{"compound": "tetragonal Pt2NiPd5Ge4Si4", "space_group": "I4mm", "method": "PET-OMat-S (machine-learned potential)", "volume of the unit cell [Å³]": 481.8, "number of formula units Z": 2}
{"compound": "rhombohedral Cd2SeTe", "space_group": "R3m", "method": "PBEsol", "volume of the unit cell (hexagonal axes) [Å³]": 374.0, "number of formula units Z": 3}
{"compound": "monoclinic AgAuBr3Cl", "space_group": "Cc", "method": "r2SCAN+rVV10", "volume of the unit cell [Å³]": 647.5, "number of atoms in the cell": 24, "volume per atom [Å³]": 26.98}
{"compound": "cubic Pd4SnSb12", "space_group": "Im-3", "method": "r2SCAN", "volume of the unit cell (Z = 2) [Å³]": 867.0}
{"compound": "triclinic MgFeF6", "space_group": "P-1", "method": "r2SCAN+U", "volume of the unit cell [Å³]": 192.2, "number of atoms in the cell": 16}
{"compound": "monoclinic Rb3U2NpSe6", "space_group": "C2/m", "method": "r2SCAN+rVV10", "volume of the unit cell [Å³]": 770.2, "number of atoms in the cell": 24}
{"compound": "Hf2Sn3S10", "space_group": "P-3m1", "method": "rVV10", "volume of the unit cell [Å³]": 349.2, "number of formula units Z": 1, "volume per atom [Å³]": 23.28}
{"compound": "LaNiCu2", "space_group": "P-1", "method": "r2SCAN", "volume of the unit cell [Å³]": 136.3, "number of formula units Z": 2}
{"compound": "monoclinic PbMg15Te8S8", "space_group": "C2", "method": "HSEsol", "volume of the unit cell [Å³]": 1768, "number of atoms in the cell": 64}
{"compound": "BiSbNb2O8", "space_group": "Cm", "method": "PBEsol", "volume of the unit cell (24 atoms) [Å³]": 330.1}
{"compound": "monoclinic MgP4", "space_group": "P21/c", "method": "PET-MAD-S 1.6+D3(BJ) (machine-learned potential)", "volume of the unit cell (10 atoms) [Å³]": 193.4}
{"compound": "tetragonal Ba2SnBi", "space_group": "P4/mmm", "method": "PBEsol", "volume of the unit cell (4 atoms) [Å³]": 142.4, "volume per atom [Å³]": 35.61}
{"compound": "monoclinic Li4Ni3V3Sb2O16", "space_group": "Cm", "method": "r2SCAN+U", "volume of the unit cell [Å³]": 570.6, "number of formula units Z": 2}
{"compound": "hexagonal Ca3CuAl3Si2", "space_group": "P-62m", "method": "SCAN", "volume of the unit cell [Å³]": 177.3, "number of atoms in the cell": 9, "volume per atom [Å³]": 19.70}
{"compound": "monoclinic Hf2VN2", "space_group": "C2/m", "method": "PBEsol", "volume of the unit cell [Å³]": 245.5, "number of atoms in the cell": 20, "volume per atom [Å³]": 12.28}
{"compound": "NiInSn", "space_group": "F-43m", "method": "r2SCAN", "volume of the unit cell [Å³]": 234.2, "number of formula units Z": 4}